First-principles data

Formula; Space group; Theory; Result
orthorhombic KMnFeAs2; Cmme, orthorhombic; DFT-PBEsol; "unit cell volume (20 atoms) 382.8 Å³; volume per atom 19.14 Å³"
hexagonal Y3RuIn3Ge2; P-62m, hexagonal; DFT (r2SCAN); "unit cell volume 199.1 Å³; number of formula units Z 1; volume per atom 22.12 Å³"